DFT results

At the DFT (r2SCAN) level, SrGdRu4P4 (space group P4/mmm, no. 123) shows a unit cell volume (Z = 1) of 171.3 Å³ and a volume per atom of 17.13 Å³.
At the PET-MAD-S 1.6 (machine-learned potential) level, TaW2Ru (space group Fm-3m, no. 225) shows a unit cell volume (16 atoms) of 251.2 Å³ and a volume per atom of 15.70 Å³.
At the DFT-PBEsol level, Na2HgO2 (space group I4/mmm, no. 139) shows a unit cell volume of 154.3 Å³ and a number of atoms in the cell of 10.
According to DFT (LDA), Li2TlAsS4 (space group I-42m) has a unit cell volume (16 atoms) of 332.5 Å³.
According to PET-OMat-S (machine-learned potential), Co4Al3Si (space group P4/mmm, no. 123) has a unit cell volume (Z = 1) of 91.03 Å³.
At the DFT (r2SCAN) level, TaWNi12Ga2 (space group I4/mmm, no. 139) shows a unit cell volume (Z = 2) of 365.9 Å³ and a volume per atom of 11.44 Å³.
According to DFT (r2SCAN), PbHfF6 (space group Cmme, no. 67) has a unit cell volume of 447.4 Å³, a number of formula units Z of 4 and a volume per atom of 13.98 Å³.
According to DFT (r2SCAN), Bi3NbO7 (space group C2221, no. 20) has a unit cell volume of 654.7 Å³, a number of atoms in the cell of 44 and a volume per atom of 14.88 Å³.
At the B3LYP level, alpha-MoSi2 (space group I4/mmm, no. 139) shows a unit cell volume (6 atoms) of 82.50 Å³.
According to r²SCAN+rVV10, orthorhombic SrCuO2 has a unit cell volume of 212.8 Å³ and a number of atoms in the cell of 16.
At the r²SCAN-L level, Rh2O3(II)-type Ga2O3 shows a unit cell volume (Z = 4) of 190.8 Å³.
According to rVV10, LuBi3O4Br4 (space group I4mm, no. 107) has a unit cell volume of 511.3 Å³ and a number of formula units Z of 2.
According to MACE-MPA-0 (machine-learned potential), Sr2ZrNbO6 (space group P4/mmm, no. 123) has a unit cell volume of 141.9 Å³ and a number of formula units Z of 1.
At the PET-OMAD-S+D3(BJ) (machine-learned potential) level, Sr2TiHfO6 (space group P4/mmm, no. 123) shows a unit cell volume of 125.2 Å³, a number of atoms in the cell of 10 and a volume per atom of 12.52 Å³.
According to DFT (r2SCAN), HgZnSn2As4 (space group I-4) has a unit cell volume (16 atoms) of 429.6 Å³.
At the TM level, HfRuFe4 (space group F-43m, no. 216) shows a unit cell volume of 310.2 Å³ and a number of formula units Z of 4.
According to r²SCAN+rVV10, Sr2P2Se6 (space group P21/c, no. 14) has a unit cell volume of 533.6 Å³ and a number of formula units Z of 2.
According to DFT-PBEsol, In2AlGa3As4Sb2 (space group P1, no. 1) (remark: doubtful: it relaxed to a cell whose proportions differ from the given one's by over 8%) has a unit cell volume (12 atoms) of 315.7 Å³.
At the SevenNet-l3i5 (machine-learned potential) level, LiFe2SiP (space group I4mm, no. 107) shows a unit cell volume (10 atoms) of 134.1 Å³.
At the HSEsol level, Na2Al3AsTe4 (space group P1, no. 1) shows a unit cell volume (10 atoms) of 306.2 Å³.
At the DFT-PBEsol level, Ba2Cd (space group I4/mmm, no. 139) shows a unit cell volume (Z = 2) of 261.9 Å³.
According to DFT-PBEsol, PtCuAl2 (space group P4mm, no. 99) has a unit cell volume of 56.91 Å³ and a number of formula units Z of 1.
According to PET-OMat-S (machine-learned potential), Pb3Si5 (space group Pmm2, no. 25) has a unit cell volume (8 atoms) of 220.2 Å³.
According to DFT (r2SCAN), GaTiTaO6 (space group P42nm, no. 102) has a unit cell volume (Z = 2) of 193.9 Å³ and a volume per atom of 10.77 Å³.
According to r²SCAN+rVV10, CsBOS (space group Pnma, no. 62) has a unit cell volume of 371.7 Å³ and a number of atoms in the cell of 16.
According to DFT (r2SCAN), Y2MoO5 (space group P4/m, no. 83) has a unit cell volume (64 atoms) of 842.2 Å³ and a volume per atom of 13.16 Å³.
At the MACE-MPA-0 (machine-learned potential) level, Be3HgMgZnTe6 (space group Cm, no. 8) shows a unit cell volume (Z = 4) of 1345 Å³ and a volume per atom of 28.02 Å³.
According to DFT-PBEsol, Hf4MgN2O (space group P-6m2) has a unit cell volume of 113.1 Å³ and a number of formula units Z of 1.
According to r²SCANh, CuZn2GaTe4 (space group I-42m, no. 121) has a unit cell volume of 446.1 Å³ and a number of atoms in the cell of 16.
At the r²SCAN+SOC level, ZrNbGaC (space group P63mc, no. 186) shows a unit cell volume (Z = 2) of 124.6 Å³.
At the r²SCANh level, double perovskite Sr2InNbO6 (space group P21/c, no. 14) shows a unit cell volume of 266.4 Å³, a number of atoms in the cell of 20 and a volume per atom of 13.32 Å³.
At the r²SCAN+rVV10 level, C16H8Br4I3S12 (space group P-1, no. 2) shows a unit cell volume (43 atoms) of 756.4 Å³.